tetragonal ordered ZrSe0.75S0.25 (I4mm) was studied in vdW-DF3-opt1, where its volume of the conventional unit cell (16 atoms) equals 309.5 Å³.